With DFT (r2SCAN), we obtain for a-SiO<sub>2</sub>/largely crystalline HfO<sub>2</sub> with a layer of (Mg,Po)O<sub>x</sub>, Mg:Po = 50:50, at 10.9×10¹⁴ cations/cm² (remark: a learned potential made the glass; this method failed its lab check) an added thickness of 3.429 Å and an energy per cation relative to the crystalline oxide of -0.070 eV.